Computed values

[PBEsol] Ag₂HgSnS₂Se₂ in C2: unit-cell volume = 408.2 Å³, number of atoms in the cell = 16
[PBEsol] Ba2SbNbTe6 in P-3m1: volume of the unit cell = 334.1 Å³, number of atoms in the cell = 10, volume per atom = 33.41 Å³
[OFR2] MgIr2Sn2 in P-3m1: cell volume = 93.00 Å³, number of formula units Z = 1
[SevenNet-0 (machine-learned potential)] HfIrAu in Cmcm: conventional cell volume = 215.6 Å³, number of atoms in the cell = 12
[MACE-MPA-0 (machine-learned potential)] Ti₂TaAl₃ in Pmmm: cell volume = 97.67 Å³, number of formula units Z = 1, volume per atom = 16.28 Å³
[r2SCAN+rVV10] NbMoInB₂ in Pmmn: cell volume = 551.6 Å³, number of formula units Z = 8, volume per atom = 13.79 Å³
[r2SCAN+rVV10] Sc4MgAs4Te in P4/nmm: unit-cell volume (20 atoms) = 429.4 Å³
[r2SCAN] TiFePt₂ in P4/mmm: unit cell volume = 57.44 Å³, number of atoms in the cell = 4
[PET-MAD-S 1.6 (machine-learned potential)] cadmium aluminate in P2₁/m: volume of the unit cell (Z = 2) = 143.9 Å³, volume per atom = 10.28 Å³
[r2SCAN] Sc₄In₂GaN₇ in R3m: unit cell volume (hexagonal axes, Z = 3) = 480.9 Å³, volume per atom = 11.45 Å³
[PBEsol] Ti₆V₆CrCu₂ in Fmmm: unit cell volume = 833.9 Å³, number of formula units Z = 4
[PBEsol] InPd₂SbBi in C2/m: cell volume = 444.0 Å³, number of formula units Z = 4
[PET-OMAD-S (machine-learned potential)] Hf₃TaCN₃ in Pm3̄m: unit cell volume = 90.57 Å³, number of atoms in the cell = 8
[RPBE] Cd₂SeTe in R3m: unit cell volume (hexagonal axes) = 408.9 Å³, number of formula units Z = 3
[SevenNet-l3i5 (machine-learned potential)] LaLuAl₂O₆ in P4/mmm: unit cell volume = 104.9 Å³, number of atoms in the cell = 10
[LDA] LiZrRuAs in F-43m: unit cell volume (Z = 4) = 228.8 Å³
[r2SCAN+rVV10] phosphorus trioxide in P2₁/m: unit-cell volume (20 atoms) = 297.4 Å³
[B3LYP] gold(III) chloride in P2₁/c (remark: it relaxed far from the starting structure): cell volume V (16 atoms) = 922.2 Å³
[PET-OMat-S (machine-learned potential)] inverse Heusler Mn₂NiSi (remark: not the ground state): cell volume V (16 atoms) = 181.2 Å³, volume per atom = 11.33 Å³
[PBEsol] Fe₅Ga in Cmmm: unit cell volume = 135.7 Å³, number of formula units Z = 2
[LDA] In5GaAs2Bi4 in C2: cell volume V (24 atoms) = 774.8 Å³
[r2SCAN+D4] PbAlO(BO₃) in Pnma: volume of the conventional unit cell (28 atoms) = 320.6 Å³
[r2SCAN] BiUTaO₆ in Pc: volume of the conventional unit cell = 244.3 Å³, number of formula units Z = 2, volume per atom = 13.57 Å³
[PET-OMAD-S+D3(BJ) (machine-learned potential)] K₂AuCuSe₂ in C2/m: unit cell volume (12 atoms) = 333.6 Å³
[PBEsol] Co₂Pd in Immm: volume of the unit cell = 71.68 Å³, number of atoms in the cell = 6
[r2SCAN+rVV10] HgGe₂S₂ in R3̄m: unit cell volume (hexagonal axes, 15 atoms) = 347.6 Å³
[PET-OMAD-S+D3(BJ) (machine-learned potential)] Cd₂ZnCl₆ in C2/m: unit-cell volume (Z = 2) = 399.0 Å³
[SevenNet-0 (machine-learned potential)] SrLuAgSe₃ in Cmcm: unit-cell volume (Z = 4) = 609.9 Å³
[PET-OMat-S (machine-learned potential)] FePtB₂ in Imma: unit cell volume (Z = 4) = 151.5 Å³
[PET-OMat-S+D3(BJ) (machine-learned potential)] Zr₃Si₃N₈ in C2: volume of the conventional unit cell (Z = 2) = 330.4 Å³, volume per atom = 11.80 Å³
[PBE0] Cs₃KAu₂AsP in Pm: unit-cell volume = 281.1 Å³, number of formula units Z = 1
[PBEsol] AgCdAsS₄ in I4̄: cell volume V (Z = 2) = 307.2 Å³, volume per atom = 21.94 Å³